Simulation summary

BiPbCsI$_6$ (P312) was studied in r²SCAN, where its energy of formation equals -1.04 eV/atom.

InCsTe$_2$ (C2/c) was studied in optB88-vdW, where its energy of formation equals -0.77 eV/atom.

GaAlAg$_2$S$_4$ (P222$_1$) (periodic 2/2 multilayer) was studied in HSE06, where its energy of formation equals -0.76 eV/atom.

In3PAsSb (Imm2) was studied in r²SCAN, where its energy of formation equals -0.30 eV/atom.

Within r2SCAN+U, V$_2$FeO$_6$ (C2/c) is found to have an energy of formation of -2.19 eV/atom. When V2FeO6 (phase not stated) is measured, the formation enthalpy is -1899 kJ/mol (298 K).

Cs2LiTiSb2 (Ibam) was studied in r2SCAN+rVV10, where its energy of formation equals -0.69 eV/atom.

GaCo$_2$La (R$\bar{3}$m) was studied in r²SCAN, where its energy of formation equals -0.26 eV/atom.

Within r2SCAN+rVV10, NbTl$_3$Se$_2$S$_2$ (Fmm2) is found to have an energy of formation of -0.73 eV/atom.

Within HSE06, a sheet of MnAsS4 (C2/m) (1 layer) (remark: doubtful: it includes the strain energy of another functional's geometry) is found to have an energy of formation of -0.25 eV/atom.

Within GGA-PBEsol, Ti4Pt4Ge3Si (Amm2) is found to have an energy of formation of -0.92 eV/atom.

Within r2SCAN+U+rVV10, VTi$_2$Cl$_6$ (C2/m) is found to have an energy of formation of -1.79 eV/atom.

Within LDA, Ga2Al2NAs3 (P-4m2) is found to have an energy of formation of -0.35 eV/atom.

ordered Cd$_{0.5}$Zn$_{0.5}$Te (Cm) was studied in LDA (remark: doubtful: it includes the strain energy of another functional's geometry), where its energy of formation equals -0.35 eV/atom.

Within r²SCAN, PrRh2Ge2 (I4/mmm, no. 139) is found to have an energy of formation of -0.95 eV/atom.

ordered ZnSe$_{0.75}$S$_{0.25}$ (P$\bar{4}$3m) was studied in HSE06, where its energy of formation equals -0.89 eV/atom.

Al$_5$Mn$_8$V$_{11}$ (C2/m) was studied in GGA-PBEsol, where its energy of formation equals -0.17 eV/atom.